Calculated properties

Q: What does DFT (r2SCAN) give for trigonal LaAgSeS (P3m1)?
A: The volume of the conventional unit cell is 327.6 Å³ and the number of atoms in the cell is 12.

Task: estimate the DFT (r2SCAN) result for cubic ZrC.
Answer: unit cell volume 104.6 Å³ and number of formula units Z 4